Simulation summary

LaCr4Al8 (C2/m) | PBEsol+DMFT | largest lasting magnetic moment of any d shell in the paramagnetic regime: 0.997 μB | largest equal-time local magnetic moment of any d shell: 2.252 μB
MgNi<sub>3</sub>S<sub>4</sub> (P-43m), under +4.5% shear between [001] and [110] | PBEsol+DMFT | largest lasting magnetic moment of any d shell in the paramagnetic regime: 0.210 μB | largest equal-time local magnetic moment of any d shell: 1.108 μB | quasi-particle mass in units of the bare band mass: 1.504
CoMgSc<sub>2</sub> (P4/mmm) | PBEsol+DMFT | largest lasting magnetic moment of any d shell in the paramagnetic regime: 0.466 μB | largest equal-time local magnetic moment of any d shell: 1.475 μB | quasi-particle mass in units of the bare band mass: 1.491
WRu8 (I4/mmm) | PBEsol+DMFT | largest lasting magnetic moment of any d shell in the paramagnetic regime: 0.136 μB | largest equal-time local magnetic moment of any d shell: 1.585 μB | quasi-particle mass in units of the bare band mass: 1.198